{"formula": "Ga2Ir3Mn", "sg": "Cmmm", "xc": "r²SCAN", "⟨V_Bader⟩(Mn) [Å3]": 9.4, "⟨V_Bader⟩(Ir) [Å3]": 18.2, "⟨V_Bader⟩(Ga) [Å3]": 9.7}
{"formula": "UAs", "sg": "Fm-3m", "xc": "r2SCAN-L", "computed bandgap [eV]": 0.00, "experiment": "band gap 0 eV (a metal, no gap)"}
{"formula": "MgGdLiSiO4F2", "sg": "I41/acd", "xc": "an estimate of Ce³⁺'s light (r2SCAN+U ΔSCF and a learned potential's force constants)", "remark": "in a strongly distorted host", "predicted Stokes shift ΔS of the Ce³⁺ activator [eV]": 0.36, "estimated FWHM of each of the two Ce³⁺ emission bands at 300 K [meV]": 249}
{"formula": "BaSi6ON8", "sg": "Imm2", "case": "(010) facet, terminated by 2 N over N, from the bulk band edges", "xc": "HSE06", "surface ionization energy [eV]": 6.75}
{"formula": "Sn3Dy4O12", "sg": "P-1", "xc": "r²SCAN", "modulus of rigidity [GPa]": 82, "E [GPa]": 212}
{"formula": "L10 IrTi", "xc": "LDA", "DOS near E_F (about ±0.2 eV) [states/eV per atom]": 0.997, "average band velocity magnitude at E_F [10⁵ m/s]": 4.363}
{"formula": "AuSr3", "sg": "Cmcm", "xc": "r2SCAN+rVV10", "E_exf [meV/Å^2]": 49.4, "exfoliation energy per atom [meV per atom]": 280, "single-layer electronic density of states at the Fermi energy [per eV per atom]": 0.96, "monolayer work function [eV]": 2.78, "out-of-plane distance between a layer's outermost nuclei [Å]": 4.59}
{"formula": "MgThSbN", "sg": "P4/nmm", "case": "temperature: 300", "xc": "r²SCAN", "κ_ph ∥ c (300 K, BTE, r2SCAN) [W/mK]": 2.80}